Simulation summary

WC-type MoN was studied in r2SCAN, where its thermal pressure at 300 K (a) equals 7.5 MPa/K, its thermal pressure at 300 K (b) equals 7.5 MPa/K and its thermal pressure at 300 K (c) equals 10.9 MPa/K.
Within r2SCAN, hexagonal Mn3Sn is found to have a thermal pressure at 300 K (a) of 3.7 MPa/K, a thermal pressure at 300 K (b) of 3.7 MPa/K and a thermal pressure at 300 K (c) of 3.7 MPa/K.